DFT results

Q: What does DFT (PBEsol) give for trigonal CaSr₂As₂ (P3̄m1, #164)?
A: The enthalpy of formation is -1.09 eV/atom.

Q: What does r²SCAN+rVV10 give for cubic GaAl₃As₄ (P4̄3m, #215)?
A: The enthalpy of formation is -0.56 eV/atom.

Task: estimate the r2SCAN meta-GGA result for monoclinic CsHgF₄ (C2/c, #15).
Answer: enthalpy of formation -1.91 eV/atom

Q: What does r²SCAN+rVV10 give for trigonal Cs₃AcBi₂O₆ (P3̄m1, #164)?
A: The enthalpy of formation is -2.01 eV/atom.

Q: What does r2SCAN meta-GGA give for tetragonal NbW₄Mo₅ (P4/mmm, #123)?
A: The enthalpy of formation is -0.04 eV/atom.

Q: What does DFT (PBEsol) give for BaLa2In2Se7 (Pbam)?
A: The enthalpy of formation is -1.46 eV/atom.

Q: What does HSE06 hybrid DFT give for trigonal Ti₃IrPt₂Si₃ (P3m1, #156) (remark: doubtful: it includes the strain energy of another functional's geometry)?
A: The enthalpy of formation is -0.68 eV/atom.

Q: What does HSE06 hybrid DFT give for beta-magnesium arsenide (P3̄m1, #164)?
A: The enthalpy of formation is -0.72 eV/atom.
In the lab, Mg3As2 (phase not stated) shows a formation enthalpy of -440 kJ/mol (298 K, Knudsen effusion mass spectrometry).

Q: What does rSCAN give for orthorhombic WNiRu (Cmmm, #65) (remark: doubtful: it includes the strain energy of another functional's geometry)?
A: The enthalpy of formation is 0.10 eV/atom.

Q: What does HSE06 hybrid DFT give for Ti6CoGa2 (P-62m)?
A: The enthalpy of formation is -0.32 eV/atom.

Task: estimate the r2SCAN meta-GGA result for orthorhombic Nb₁₂Rh₃Ir (Pmmm, #47).
Answer: enthalpy of formation -0.36 eV/atom

Q: What does r²SCAN+SOC give for triclinic Hg₂Zn₃CdSe₆ (P1, #1) (remark: doubtful: it includes the strain energy of another functional's geometry)?
A: The enthalpy of formation is -0.63 eV/atom.

Task: estimate the r2SCAN meta-GGA result for trigonal Zr₁₀N₁₂Te₃ (P3̄m1, #164).
Answer: enthalpy of formation -1.58 eV/atom

Task: estimate the r²SCAN+rVV10 result for orthorhombic Fr₂NiVS₄ (Fddd, #70).
Answer: enthalpy of formation -1.20 eV/atom

Q: What does r2SCAN meta-GGA give for tetragonal La₂RhPt₃P₄ (P4̄m2, #115)?
A: The enthalpy of formation is -1.15 eV/atom.

Task: estimate the PET-OMATPES (a learned potential that was trained on r²SCAN), at its own relaxed structure and not DFT's result for Re2Al (I4/mmm).
Answer: enthalpy of formation -0.32 eV/atom

Q: What does PET-OMAD-S (machine-learned potential) give for tetragonal Sc₄ZrZn₅ (P4/mmm, #123)?
A: The enthalpy of formation is -0.38 eV/atom.

Q: What does r2SCAN meta-GGA give for tetragonal BaZnGa₃ (I4mm, #107)?
A: The enthalpy of formation is -0.45 eV/atom.

Task: estimate the r2SCAN meta-GGA result for monoclinic Na₂Zn₃SnAs₄ (Cm, #8).
Answer: enthalpy of formation -0.41 eV/atom

Q: What does r2SCAN meta-GGA give for monoclinic ZnCdSn₂S₂Cl₄ (C2/m, #12) (remark: doubtful: it includes the strain energy of another functional's geometry)?
A: The enthalpy of formation is -1.00 eV/atom.

Task: estimate the DFT (PBEsol) result for orthorhombic Zr₂VWCo₂Si₄ (C222, #21).
Answer: enthalpy of formation -0.51 eV/atom

Task: estimate the r²SCAN+rVV10 result for orthorhombic Ba₂Pr₃Cu₄ (Immm, #71).
Answer: enthalpy of formation -0.07 eV/atom

Task: estimate the rVV10 result for monoclinic C₅H₄N₂S₂ (P2₁/m, #11).
Answer: enthalpy of formation 0.01 eV/atom

Task: estimate the MS-PBEl result for orthorhombic WNi₂ (Cmcm, #63) (remark: doubtful: it includes the strain energy of another functional's geometry).
Answer: enthalpy of formation -0.04 eV/atom

Task: estimate the r²SCAN+U result for orthorhombic Ba₃CdCo₂O₆ (Pnma, #62).
Answer: enthalpy of formation -2.08 eV/atom

Q: What does HSE06 hybrid DFT give for tetragonal Ir₂AgAuSn₈ (I4/mmm, #139)?
A: The enthalpy of formation is -0.16 eV/atom.

Task: estimate the r²SCAN+rVV10 result for Rb2PbAc6SnTe6 (Fm-3m).
Answer: enthalpy of formation -1.53 eV/atom

Task: estimate the HSE06 hybrid DFT result for trigonal Ti₃SiO₈ (P3m1, #156).
Answer: enthalpy of formation -3.13 eV/atom

Task: estimate the HSE06+D3 result for C15 HfV2 (Fd-3m).
Answer: enthalpy of formation -0.04 eV/atom

Task: estimate the r²SCAN+U result for Li4CoCr3O8 (P2/m).
Answer: enthalpy of formation -2.23 eV/atom

Task: estimate the r2SCAN meta-GGA result for hexagonal Sc₂Fe₃Cu (P6₃/mmc, #194).
Answer: enthalpy of formation -0.12 eV/atom

Q: What does r²SCAN+D4+SOC give for monoclinic CsZnInP₂ (C2/m, #12) (remark: doubtful: it includes the strain energy of another functional's geometry)?
A: The enthalpy of formation is -0.45 eV/atom.